{"compound": "2D heterostructure titanium nitride bromide/Bi2Te2S", "method": "r2SCAN+rVV10 with HSE06 band edges", "remark": "unreliable, as it has next to no gap; this method failed a lab check: barrier for holes", "valence band step from the top layer to the bottom layer [eV]": 1.214}
{"compound": "(100)-oriented Al2BGaN4 surface", "space_group": "I-4", "system": "6.3 Å film", "method": "r2SCAN", "remark": "doubtful: a missing or small moment may come from starting with too little spin, or none", "E_vac − E_F [eV]": 6.0}